* AlGa$_3$N$_4$ in I-42m: r2SCAN+D3(BJ) cell volume 176.5 Å³, number of formula units Z 2
* Ni$_3$Ga$_2$Sb$_4$ in P2$_1$/m: r2SCAN+rVV10 cell volume 1354 Å³, number of atoms in the cell 72
* brannerite-type CdV2O6 in C2/m: r2SCAN+rVV10 cell volume 210.6 Å³, number of atoms in the cell 18, volume per atom 11.70 Å³
* K$_2$HgSiS$_4$ in I-42m: DFT (r2SCAN) cell volume (16 atoms) 451.4 Å³, volume per atom 28.21 Å³
* Sr5CaZn6 in Cmmm: DFT (r2SCAN) cell volume (Z = 2) 684.5 Å³
* Rb$_2$AgICl$_4$ in C2/c: r2SCAN+rVV10 cell volume 1119 Å³, number of atoms in the cell 32
* NaLiS in P4/nmm: PET-OMAD-S (machine-learned potential) cell volume 103.5 Å³, number of atoms in the cell 6
* Ag$_5$AuZn$_6$ in Immm: DFT (r2SCAN) cell volume (24 atoms) 372.5 Å³
* ZrCu$_2$P$_2$ in P-3m1: DFT (r2SCAN) cell volume (5 atoms) 76.90 Å³, volume per atom 15.38 Å³
* ScRhTe in F-43m: optB86b-vdW cell volume 246.8 Å³, number of atoms in the cell 12
* anhydrous magnesium sulfate (MgSO$_4$) in I4$_1$/amd: SG4 cell volume (24 atoms) 244.9 Å³, volume per atom 10.21 Å³
* Tl$_4$TiSiO$_{10}$ in P2$_1$/m: HSEsol cell volume (32 atoms) 377.6 Å³
* dolomite-type BaB$_2$SnO$_6$: LAK cell volume (hexagonal axes, Z = 3) 392.6 Å³
* platinum(II) sulfate (PtSO$_4$) in P4$_2$/m: DFT (r2SCAN) cell volume 164.9 Å³, number of atoms in the cell 12
* Mn$_4$AlB$_5$ in Cmcm: DFT (r2SCAN) cell volume (Z = 4) 354.4 Å³
* AgAuI$_2$ in Ibam: r2SCAN+rVV10 cell volume (16 atoms) 504.6 Å³